Calculated properties

Crystal & Symmetry & System & Method & Remark & Surface energy [J/m2] & lab value \\
\hline
6H-SiC & P63mc & (10-11) surface & r2SCAN & may be polar & 3.50 & SiC (phase not stated): mean surface energy = 2.8 J/m² (ceramic) \\
Zn$_{2}$RuSc(001) surface & I4/mmm & - & r2SCAN & - & 1.76 & - \\
Sn$_{3}$MgTe$_{4}$(001) surface & P4/mmm & terminated by a half-occupied layer of SnTe over Sn & r2SCAN+rVV10 & - & 0.35 & - \\
CdBaOPo(11-20) surface & P6$_{3}$mc & 11.1 Å film & HSE06 & - & 0.26 & - \\
TiWSi$_{2}$(100) surface & Pmn2$_{1}$ & 7.9 Å film & MACE-MPA-0 (machine-learned potential) & - & 1.72 & - \\
strontium hafnium selenide (SrHfSe$_{3}$) & Cmcm & (130) surface & r2SCAN+rVV10 & - & 0.61 & - \\
Hg$_{3}$K$_{2}$Ge$_{2}$Se$_{8}$(001) surface & Aea2 & - & r2SCAN+rVV10 & - & 0.36 & - \\
In$_{6}$Mg$_{2}$Sr(100) surface & Immm & 6.7 Å film & MACE-MPA-0 (machine-learned potential) & doubtful: the cells may differ in a second way, such as a distortion that only some of them made, so their differences needn't come from the stated change & 0.51 & - \\
L12 Pt$_{3}$Fe(110) surface & Pm-3m & terminated by a half-occupied layer of FePt over 2 Pt & r2SCAN & - & 2.24 & - \\
Zr$_{3}$P(100) surface & P4$_{2}$/n & - & r2SCAN & - & 1.96 & - \\
ZnCdGe$_{2}$As$_{4}$(110) surface & I-4 & - & r2SCAN & - & 0.63 & - \\
LaRhSn3 & I4mm & (100) surface, 9.5 Å film & r2SCAN & - & 0.80 & - \\